According to r2SCAN, FeMgGe (Pnma) has a density of states at the Fermi level of 0.29 per eV per atom.
At the r2SCAN+rVV10 level, CrSc3O6 (R-3) shows a spin magnetic moment of Cr of 2.42 μ_B.